{"compound": "Co1 Ga8 Tb2", "space_group": "P4/mmm", "method": "DFT-PBE", "unit-cell volume (11 atoms) [Å³]": 201.5}
{"compound": "Mg5 S6 Zn1", "space_group": "R3", "method": "r2SCAN+D4", "unit-cell volume (hexagonal axes, 36 atoms) [Å³]": 789.5}